Formula; Space group; System; Functional; Result; measured
K2NiF4-type Rb2ZnF4; #139; -; DD-PBE0; computed smallest direct gap 10.72 eV; -
(110)-oriented defect wurtzite HC2N3 surface; -; 3.9 Å thick film; LDA; computed smallest direct gap 2.763 eV; -
3R-CuInO2; -; +1% axial strain along [0001] at fixed cross-section; evGW@r2SCAN; computed smallest direct gap 2.747 eV; -
orthorhombic GaB4N3P2; #44; -; HSE06; computed smallest direct gap 1.795 eV; -
ilmenite CdSnO3; -; +1.5% axial strain along [11-20] at fixed cross-section; evGW0@r2SCAN; computed smallest direct gap 2.629 eV; unstrained CdSnO3 (ilmenite, R-3): band gap = 3.07 eV
trigonal Ba3ZrTi2O9; #164; -; HSE06; "computed smallest direct gap 3.804 eV; hole mass (harmonic mean over directions) 1.151 m_e"; -
orthorhombic Mo2VReS8; #44; -; HSE06+D3(BJ); computed smallest direct gap 1.859 eV; -
tetragonal MgC2; #136; under biaxial strain of +0.75% in the (110) plane; HSE06; "computed smallest direct gap 4.061 eV; energy relative to the unstrained cell 0.802 meV/atom; mean in-plane stress, positive in tension 1.443 GPa"; -
monoclinic Ge2STe; #8; under biaxial strain of +0.5% in the (100) plane; LDA; computed smallest direct gap 0.370 eV; -
Bi2Sb3GaTe9; Cm; sheet, 1 layer; HSE06+D3(BJ); computed smallest direct gap 0.895 eV; -
monoclinic Sb2SO6; #15; under biaxial strain of -2.25% in the (010) plane, other dimensions fixed; PBEsol; computed smallest direct gap 2.905 eV; -
Sc2InN3; Immm; +3% uniaxial strain along [100]; GLLB-SC; computed smallest direct gap 3.202 eV; -